{"formula": "Mg2AgK3F9", "sg": "C2/m", "xc": "HSE06", "maximum magnitude of the atomic-sphere moment μ(Ag) [Bohr magnetons]": 0.64}
{"formula": "chalcopyrite copper indium sulfide", "case": "n-type conduction", "xc": "r2SCAN + spin-orbit coupling", "remark": "The undoped crystal's own electrons and holes change the coefficient by 10 μV/K or more up to 10¹⁸ per cm³ at 600 K and up to 10¹⁹ at 900 K, and the second set's often at heavier doping and lower temperature too. Those values hang on the gap, and on giving electrons and holes the same relaxation time. r2SCAN usually makes a gap too narrow. HSE06 gives these bands a gap of 1.19 eV", "900 K Seebeck coefficient when doped to 1e+18 carriers per cubic centimeter [μV K⁻¹]": -146, "900 K Seebeck coefficient when doped to 1e+19 carriers per cubic centimeter [μV K⁻¹]": -156, "900 K Seebeck coefficient when doped to 1e+20 carriers per cubic centimeter [μV K⁻¹]": -74}
{"formula": "CrIn2Te4", "sg": "P-3m1", "xc": "r2SCAN+rVV10", "volume per atom [Å^3/atom]": 33}
{"formula": "Ba4AlSi3", "sg": "Pmm2", "xc": "r²SCAN", "shortest Si–Si bond length [Å]": 2.53, "distance between the nearest aluminum and silicon atoms [Å]": 2.56, "distance between the nearest barium and silicon atoms [Å]": 3.44, "distance between the nearest barium and aluminum atoms [Å]": 3.50}
{"formula": "amorphous B69Al26Si5 oxynitride with 18% N", "xc": "r2SCAN+rVV10", "remark": "a learned potential made the glass", "volumetric mass density [g/cc]": 2.186, "E [GPa]": 65.849, "average cation coordination number": 3.411, "mean bond length [Å]": 1.543, "energy of formation ΔE_f [eV per atom]": -2.358}
{"formula": "NbWC2", "sg": "Pmm2", "case": "on the lattice of WMoC2", "xc": "HSE06", "wavenumber of the lowest-lying optical phonon at the Brillouin zone centre (negative if imaginary) [cm-1]": 186.9}
{"formula": "BeMoN2", "sg": "P63mc", "xc": "r²SCAN", "calculated smallest direct gap [eV]": 1.75}
{"formula": "Ga2SnBi2", "sg": "I4/mmm", "xc": "r2SCAN+rVV10", "bulk elastic modulus [GPa]": 55}
{"formula": "RbScSe2O6", "sg": "P63mc", "case": "n-type conduction", "xc": "HSE06 + spin-orbit coupling", "900 K Seebeck coefficient when doped to 1e+18 carriers per cubic centimeter [μV K⁻¹]": -812, "900 K Seebeck coefficient when doped to 1e+19 carriers per cubic centimeter [μV K⁻¹]": -614, "900 K Seebeck coefficient when doped to 1e+20 carriers per cubic centimeter [μV K⁻¹]": -416, "900 K Seebeck coefficient when doped to 1e+21 carriers per cubic centimeter [μV K⁻¹]": -215}
{"formula": "C5H6N2S", "sg": "C2/c", "xc": "r2SCAN+rVV10", "b-axis hole effective mass [m0]": 6.4, "effective hole mass m_h parallel to [10−1] [m0]": 7.8, "effective hole mass 28° away from the [101] direction [m0]": 11}
{"formula": "Ca5Cu2Au", "sg": "I4/mcm", "xc": "r²SCAN", "real part of the relative permittivity at 633 nm": -10, "Im(ε) at 633 nm": 9.1}
{"formula": "Cu4PdSb", "sg": "F-43m", "case": "at 4 GPa", "xc": "r²SCAN", "wavenumber of the lowest-lying optical phonon at the Brillouin zone centre (negative if imaginary) [cm-1]": 47.53}
{"formula": "ZnNi2Mg2", "sg": "Immm", "xc": "r²SCAN", "Im ε_inter at ħω = 0.5 eV": 66, "Im ε_inter at ħω = 0.75 eV": 28, "Im ε_inter at ħω = 1 eV": 22, "Im ε_inter at ħω = 1.25 eV": 23, "Im ε_inter at ħω = 1.5 eV": 21, "Im ε_inter at ħω = 2 eV": 16}
{"formula": "pentlandite-type RuCo8S8", "xc": "r²SCAN", "EFG V_zz (Co) [×10²¹ V/m²]": -0.64, "EFG asymmetry parameter η at the Co site": 0.65, "Co quadrupolar coupling constant C_Q (absolute value) [MHz]": 6.54, "highest pure quadrupole resonance frequency of cobalt [MHz]": 1.34, "EFG V_zz (Ru) [×10²¹ V/m²]": -0.54, "EFG asymmetry parameter η at the Ru site": 0.46}
{"formula": "ZrYP2", "sg": "R-3m", "xc": "TM", "formation enthalpy [eV per atom]": -1.6}
{"formula": "NbCa2O4", "sg": "I4/mmm", "xc": "PBEsol+DMFT", "max. long-lived d moment (PM state) [Bohr magnetons]": 0.340, "max. d-shell μ_inst [Bohr magnetons]": 1.490, "quasiparticle mass renormalisation": 1.350}
{"formula": "Fe (110)/Sr-ended orthorhombic perovskite-type SrHfO3 (101) interface", "xc": "r2SCAN+rVV10", "interfacial distance [Å]": 2.48}
{"formula": "V3P4S12(101) slab", "sg": "C2", "case": "terminated by half a layer of S, with 2 P, half a layer of S and V3S8 beneath", "xc": "r2SCAN+rVV10", "scalar surface stress ½ Tr f (positive if tensile) [N/m]": 0.6}
{"formula": "ZrSc3N3", "sg": "I-43m", "xc": "revTPSS", "volume per atom [Å^3/atom]": 13}
{"formula": "NbRhBa2O6", "sg": "P63/mmc", "case": "at 600 K", "xc": "r²SCAN", "lattice thermal conductivity κ_L of an individual 100 nm crystallite along the a axis [W/m·K]": 2.1, "lattice thermal conductivity κ_L of an individual 100 nm crystallite along the b axis [W/m·K]": 2.1, "intragranular κ_lat along the c axis (grain size 100 nm) [W/m·K]": 2.2}
{"formula": "TaFeAs", "sg": "Pnma", "xc": "r²SCAN", "modulus of rigidity [GPa]": 83}
{"formula": "MnCaBr4", "sg": "C2/m", "xc": "r2SCAN+U+rVV10", "EFG V_zz (Ca) [×10²¹ V/m²]": 0.86, "EFG asymmetry parameter η at the Ca site": 0.78, "Ca quadrupolar coupling constant C_Q (absolute value) [MHz]": 0.848, "highest pure quadrupole resonance frequency of calcium [MHz]": 0.170, "EFG V_zz (Mn) [×10²¹ V/m²]": 1.01, "EFG asymmetry parameter η at the Mn site": 0.59}
{"formula": "AlZnAg2Sc4", "sg": "R-3m", "xc": "LDA", "density of states within about 0.2 eV of the Fermi energy [states/eV per atom]": 0.981}
{"formula": "wurtzite-derived beryllium silicon nitride", "case": "N_i", "xc": "r2SCAN with HSE06 band edges", "no-phonon line energy for hole trapping by the defect in charge state -1 [eV]": 3.50, "lattice relaxation energy for hole capture by the -1 charge state [eV]": 1.98, "free-to-bound emission peak (radiative hole capture, initial q = -1) [eV]": 1.52, "spectral width of the emission at room temperature (h⁺ capture, initial q = -1) [eV]": 0.92}
{"formula": "Fd-3m ZnCr2O4 (111)/4H SiC (10-10) heterointerface", "xc": "r2SCAN+rVV10 with HSE06 band edges", "valence-band offset (ZnCr2O4 minus SiC) [eV]": -1.26, "conduction-band offset (ZnCr2O4 minus SiC) [eV]": -0.148}
{"formula": "PtRuSc2", "sg": "P4/mmm", "xc": "r²SCAN", "small-sphere absorption in water over the 400–700 nm range [μm²/μm³]": 19, "small-sphere absorption in water over the 700–1350 nm range [μm²/μm³]": 4.4}
{"formula": "Ti5Ga3O", "sg": "P63/mcm", "xc": "r²SCAN", "DOS(E_F) [per eV per atom]": 0.52}
{"formula": "K2TeS4", "sg": "C2/m", "xc": "r2SCAN+rVV10", "energy spacing of the two uppermost valence bands [eV]": 0.35}
{"formula": "Al6N5P", "sg": "P31m", "xc": "r²SCAN", "cell parameter a [Å]": 5.601, "lattice parameter c [Å]": 5.164}
{"formula": "Ba3In2P4O16", "sg": "P21/c", "case": "at 600 K", "xc": "r²SCAN", "lattice thermal conductivity [W/m·K]": 0.97, "lattice contribution to thermal conductivity in the isotopically pure limit [W/m·K]": 0.97, "phonon thermal conductivity for a grain size of 100 nm [W/m·K]": 0.92, "phonon thermal diffusivity [mm²/s]": 0.38, "volumetric specific heat at constant volume [MJ/(m³ K)]": 2.57, "specific-heat-weighted anharmonic phonon linewidth in percent of frequency": 6.2}
{"formula": "ordered PdSn0.5Si0.5", "sg": "Pmc21", "xc": "HSE06", "calculated E_gap [eV]": 0.0}
{"formula": "hexagonal dysprosium trihydride", "case": "free holes", "xc": "HSE06", "600 K Seebeck coefficient when doped to 1e+18 carriers per cubic centimeter [μV K⁻¹]": 113, "600 K Seebeck coefficient when doped to 1e+19 carriers per cubic centimeter [μV K⁻¹]": 229, "600 K Seebeck coefficient when doped to 1e+20 carriers per cubic centimeter [μV K⁻¹]": 89}